{"compound": "Mg3HgSe4", "space_group": "P-43m", "system": "Se on Hg's site, in the growth that favours it most", "method": "r2SCAN+rVV10 with HSE06 band edges", "remark": "further charges may be stable", "formation energy with Fermi level in mid gap [eV]": 1.67}
{"compound": "monoclinic Mg6Se5S", "space_group": "C2/m", "system": "V_S center, under the most favorable growth conditions for the defect", "method": "r2SCAN with HSE06 band edges", "remark": "further charges may be stable", "formation energy with Fermi level in mid gap [eV]": -0.04}
{"compound": "ZnWN2", "space_group": "P63/mmc", "system": "interstitial W, in equilibrium with the phases into which the crystal would decompose", "method": "r2SCAN with HSE06 band edges", "remark": "further charges may be stable", "formation energy with Fermi level in mid gap [eV]": 9.16}
{"compound": "monoclinic arsenic(III) selenide", "space_group": "P21/c", "system": "F_Se center, Wyckoff site 4e at 0.13, 0.62, 0.6, growth conditions giving the lowest defect formation energy", "method": "r2SCAN+rVV10 with HSE06 band edges", "formation energy with Fermi level in mid gap [eV]": 1.18}
{"compound": "BaCuScS3", "space_group": "Cmcm", "system": "Sc vacancy, in the growth that favours it most", "method": "r2SCAN with HSE06 band edges", "formation energy with Fermi level in mid gap [eV]": 1.12}
{"compound": "tetragonal Cu2MgSnTe4", "space_group": "I-42m", "system": "H_i center, under the most favorable growth conditions for the defect", "method": "r2SCAN+rVV10 with HSE06 band edges", "formation energy with Fermi level in mid gap [eV]": 1.75}
{"compound": "orthorhombic KF·2H2O", "space_group": "Pmc21", "system": "Sr_K center, under the most favorable growth conditions for the defect", "method": "r2SCAN+rVV10 with HSE06 band edges", "formation energy with Fermi level in mid gap [eV]": 0.50}
{"compound": "monoclinic Ba2GeTe2Se2", "space_group": "P21/m", "system": "Fe_Ge center, under the most favorable growth conditions for the defect", "method": "r2SCAN+rVV10 with HSE06 band edges", "formation energy with Fermi level in mid gap [eV]": 0.17}